{"compound": "Y5In", "space_group": "P4/mmm", "method": "r²SCAN", "nearest neighbours (Y–In) [Å]": 3.27, "nearest neighbours (Y–Y) [Å]": 3.53}
{"compound": "Zr3S4Se2", "space_group": "P3m1", "method": "rVV10", "lowest optical phonon at the zone centre (negative if imaginary) [cm⁻¹]": 22.75}
{"compound": "V4Mn2Zn3C3", "space_group": "C2/c", "method": "r²SCAN", "states at the Fermi level per eV per atom of its element (V 3d)": 0.98, "states at the Fermi level per eV per atom of its element (Mn 3d)": 0.67, "states at the Fermi level per eV per atom of its element (Zn 3d)": 0.018, "states at the Fermi level per eV per atom of its element (C 2p)": 0.057}
{"compound": "film of cubic Laves phase NdPt2(111) on hexagonal AlN(11-20)", "method": "r2SCAN+rVV10", "remark": "this method failed a lab check: work of separation", "work of separation [J/m²]": 2.12}
{"compound": "Al0.125In0.875Sb/In0.5625Al0.375Ga0.0625Sb on a (001) Al0.125In0.875Sb substrate", "method": "HSE06 + spin-orbit coupling", "electron barrier from the first layer into the second [eV]": 0.209, "hole barrier from the first layer into the second [eV]": 0.040, "calculated first layer's gap [eV]": 0.305, "calculated second layer's gap [eV]": 0.554}
{"compound": "Zr4MnFe3", "space_group": "P4/mmm", "method": "r²SCAN", "density [g/cm³]": 7.12}
{"compound": "NaAlSe2", "space_group": "R-3m", "method": "PET-OMat-S (machine-learned potential)", "lowest optical phonon at the zone centre (negative if imaginary) [cm⁻¹]": 106.1, "mean lattice thermal conductivity at 300 K [W/(m K)]": 2.792, "lattice thermal conductivity across the c axis at 300 K [W/(m K)]": 3.388, "lattice thermal conductivity along the c axis at 300 K [W/(m K)]": 1.599, "mean lattice thermal conductivity at 300 K with a single isotope of each element [W/(m K)]": 2.822}
{"compound": "Ruddlesden-Popper SrLa2Al2O7", "system": "Mg on the La site (Mg(La)), optimal growth conditions for forming the defect", "method": "r2SCAN with HSE06 band edges", "remark": "further charges may be stable", "formation energy with Fermi level at valence band top (charge +1) [eV]": 2.99, "formation energy with Fermi level at valence band top (charge 0) [eV]": 2.75, "formation energy with Fermi level at valence band top (charge -1) [eV]": 3.52}